Calculations on V2NiC2 [I4/mmm] with DFT (r2SCAN) yield a net magnetic moment of 0.00 μB per formula unit.
Calculations on Ba2EuO4 [I4/mmm] with DFT (r2SCAN) yield a total magnetic moment of 5.00 μB per formula unit.
Calculations on Sc4InAl3 [Pmma] with DFT (r2SCAN) yield a magnetic moment per formula unit of 0.00 μB.
With hybrid DFT (HSE06), we obtain for Zr8Ge7SiO32 [I-4] a net magnetic moment of 0.00 μB per formula unit.
With BLYP, we obtain for YCu2O4 [No. 88] (remark: doubtful: the run may have ended in a false, metastable or unconverged electronic or spin state) a net magnetic moment of 0.00 μB per formula unit.
Calculations on (C4H4N2)(C2I2) [No. 2] with r²SCAN+rVV10 yield a total magnetic moment of 0.00 μB/formula unit.
Calculations on Y4Ir2Pb5 [No. 10] with DFT (r2SCAN) yield a net magnetic moment of 0.00 μB/formula unit.
With DFT (r2SCAN), we obtain for RhB [P-6m2] a net magnetic moment of 0.00 μB per formula unit.